First-principles data

PBEsol+DMFT predicts that IrFeYSi2 (I-4m2, tetragonal) has a largest long-lived d-shell local moment in the paramagnetic state of 0.233 μB, a largest unscreened (instantaneous) d-shell local moment of 1.693 μB and a quasiparticle mass enhancement of 1.234.